HfSeS (space group P3m1), (11-20) surface
functional: r2SCAN+D4
surface energy per unit area: 0.92 J m⁻²